Simulation summary

crystal	symmetry	functional	result
CuFe2(P2O7)2	P2_1/c	r2SCAN+U	cell volume V (Z = 2) 536.8 Å³
Nb6CN5	P-6m2	HSE06	volume of the unit cell 129.1 Å³; number of atoms in the cell 12
In2GaAlN4	Pc	PBEsol	unit-cell volume 207.3 Å³; number of atoms in the cell 16; volume per atom 12.96 Å³
W3Mo3Co4Be2C2	F-43m	PBEsol	cell volume 1269 Å³; number of atoms in the cell 112
W3Si4O8S6	P-62m	r2SCAN+rVV10	unit cell volume (21 atoms) 334.7 Å³
chalcopyrite zinc tin diphosphide	I-42d	r2SCAN+rVV10	cell volume V 357.6 Å³; number of formula units Z 4
body-centered cubic elemental lithium	-	PBE	unit-cell volume 40.76 Å³; number of atoms in the cell 2
SrSiF6	Cmc21	r²SCAN	unit-cell volume 415.0 Å³; number of formula units Z 4; volume per atom 12.97 Å³
Sn3Pb3Si2	P3m1	PBEsol	unit cell volume (8 atoms) 262.4 Å³
Si2CO6	C2	SevenNet-l3i5 (machine-learned potential)	cell volume V 193.8 Å³; number of formula units Z 2; volume per atom 10.77 Å³
AuPd2AgSn2	P-3m1	PBEsol	unit cell volume (Z = 1) 105.6 Å³; volume per atom 17.60 Å³
BeGeN2	Pna2_1	r2SCAN+rVV10	volume of the unit cell 146.2 Å³; number of atoms in the cell 16
Mg3IrAu2	P4/mmm	r²SCAN	conventional cell volume (Z = 1) 99.08 Å³; volume per atom 16.51 Å³
SrZrAl8	C2/m	r²SCAN	volume of the conventional unit cell 402.5 Å³; number of atoms in the cell 20
Sn5Si7	Cm	PBEsol	volume of the conventional unit cell 611.3 Å³; number of formula units Z 2
C16 Zr2Rh	-	PBE	cell volume 239.5 Å³; number of atoms in the cell 12
YRe2SiC	Cmcm	MACE-MPA-0 (machine-learned potential)	unit cell volume (20 atoms) 313.9 Å³
AlB4N5	I-4	PBEsol	volume of the unit cell (Z = 2) 133.6 Å³
TiIrPtAu	Pmmm	optB88-vdW	unit cell volume 62.60 Å³; number of formula units Z 1
TiMoN2	R-3m	PBEsol	unit-cell volume (hexagonal axes) 114.7 Å³; number of atoms in the cell 12
ytterbium(II) telluride	Fm-3m	r2SCAN+rVV10	conventional cell volume 241.4 Å³; number of formula units Z 4
V4SnO2Se	P-6m2	LDA+U	volume of the unit cell (Z = 1) 102.4 Å³
Si3Ge2Sn	Imm2	PBEsol	volume of the conventional unit cell 276.8 Å³; number of formula units Z 2
LaCaPtAl	R3m	r²SCAN	unit cell volume (hexagonal axes, Z = 3) 374.3 Å³